DFT results

strontium metatantalate (SrTa2O6) (Pnma, No. 62) was studied in derived from a search for surface states (r²SCAN), where its semi-local surface gap normalised to the bulk value, Eg,surf/Eg,bulk equals 87 %.
O8Te3Zr (Ia-3, No. 206) was studied in derived from a search for surface states (r²SCAN) (remark: may differ on a face or cut of like energy; a learned potential puts a cut that couldn't be used 0.10 J/m² lower; the crystal distorts in a learned potential), where its semi-local surface gap normalised to the bulk value, Eg,surf/Eg,bulk equals 77 %.
GeN4SiZn2 (P21, No. 4) was studied in derived from a search for surface states (r²SCAN), where its semi-local surface gap normalised to the bulk value, Eg,surf/Eg,bulk equals 82 %.